Calculated properties

manganese borohydride [I4_1/acd]; r²SCAN shifted to the HSE06 gap; direct absorption edge (α = 1 μm⁻¹): 5.48 eV; computed E_onset − E_g: 0.18 eV; direct absorption edge (α = 10 μm⁻¹): 5.69 eV; direct optical absorption coefficient α at λ = 589 nm: 0.00 per μm; theoretical maximum power conversion efficiency of a 0.5 μm thick solar cell from direct absorption: 0.0 %
SnxHf1−xO2 (x = 0.881) [P4_2/mnm], chemically disordered alloy; DFT-r2SCAN; E_form: -2.09 eV atom⁻¹
ordered Sr1.5Ca1.5Ge5 [C2]; HSE12s; density of states within about 0.4 eV of the Fermi energy: 0.324 states/eV per atom
Ba1 Cu1 Mg4 [Pmma]; DFT-r2SCAN; zz component of the Ba electric-field-gradient tensor in its principal axis system: -3.67 ×10²¹ V/m²; (V_xx − V_yy)/V_zz at the Ba site: 0.25; absolute value of eQV_zz/h at the barium nucleus: 21.0 MHz; Ba NQR frequency ν_NQR (highest line): 10.6 MHz; zz component of the Cu electric-field-gradient tensor in its principal axis system: -1.10 ×10²¹ V/m²; (V_xx − V_yy)/V_zz at the Cu site: 0.82
Mg1 O4 Sr1 Zn2 [I-42m]; DFT-r2SCAN; single-crystal elastic constant C11: 247 GPa; single-crystal elastic constant C12: 101 GPa; single-crystal elastic constant C13: 91.3 GPa; single-crystal elastic constant C33: 81.3 GPa; single-crystal elastic constant C44: 46.4 GPa; single-crystal elastic constant C66: 34.8 GPa
La2 Pt6 Si1 [P-3m1]; DFT-r2SCAN; intraband plasma frequency: 3.64 eV; Fermi-surface rms average of v_F: 5.18 ×10⁵ m/s; interconnect figure of merit ρλ: 21.5 ×10⁻¹⁶ Ω m²; minimum plasma energy ħω_p: 3.37 eV; Drude plasma energy (maximum over directions): 4.13 eV; ρ × λ (best axis): 15.9 ×10⁻¹⁶ Ω m²
C1 N1 Nd1 Th1 (111) [P4/nmm]; DFT-r2SCAN; work function: 2.34 eV
S5 Se1 Sn3 [R3], -2.25% uniaxial strain along [11-20], other dimensions held; rVV10; lowest zone-center optical phonon frequency (negative if imaginary): 63.78 1/cm
O-Al glass (40 at.% Al, balance O), Se-for-Al substitution (Se_Al), mean over sites; DFT-HSE06 (remark: this method missed its lab check; a learned potential made the glass; only 3 of 6 sites gave a value); ε_vert(+1→0) − E_VBM: 5.39 eV; unrelaxed charge transition level, energy below E_CBM, +1 → 0 in the +1 geometry: 0.03 eV
Al2 C1 N1 Sc6 [Fm-3m], +2.4% uniaxial strain along [111], other dimensions held; rev-vdW-DF2; density of states within about 0.2 eV of the Fermi energy: 0.350 states/eV per atom
Cr3 N2 [R-3c]; DFT-r2SCAN; shear modulus G: 116 GPa; Young's modulus: 287 GPa; ν: 0.24; mass density: 6.21 g/cm^3; bulk modulus −V(∂P/∂V): 181 GPa; universal anisotropy index (5G_V/G_R + K_V/K_R − 6): 0.04
Cu3 K1 S2 [C2/m]; DFT-r2SCAN; zz component of the K electric-field-gradient tensor in its principal axis system: -1.42 ×10²¹ V/m²; (V_xx − V_yy)/V_zz at the K site: 0.21; absolute value of eQV_zz/h at the potassium nucleus: 2.06 MHz; K NQR frequency ν_NQR (highest line): 1.04 MHz
NiNF [P-3m1]; r²SCAN+rVV10; density of states effective mass for electrons: 1.6 m₀; effective DOS N_c (T = 300 K): 5.2e+19 cm⁻³; energy distance to the next-lowest conduction band with the same spin orientation: 2.88 eV; exchange splitting between the conduction band minima of the two spin channels: 1.85 eV; effective hole mass: 9.8 m₀; hole DOS mass m_dh: 16 m₀
As1 La1 Se1 [I4/mmm]; r²SCAN+rVV10; unscreened Drude plasma frequency ħω_p: 4.90 eV; unscreened plasma energy (minimum over polarisation directions): 0.67 eV; lowest bulk plasmon energy: 2.29 eV; photon-energy span of the clear window above the plasmon: 0.00 eV; solar-weighted absorptance of an optically thick sample: 50 %
Cu2WS4 [P-42m]; r²SCAN+SOC; Seebeck coefficient at zero doping and 900 K with 1/τ(E) ∝ DOS(E): -217 uV/K
Cs3 Sb3 Sn1 [Cm]; r²SCAN+rVV10; intraband plasma frequency: 0.24 eV; Fermi-surface rms average of v_F: 2.51 ×10⁵ m/s; minimum plasma energy ħω_p: 0.13 eV; Drude plasma energy (maximum over directions): 0.29 eV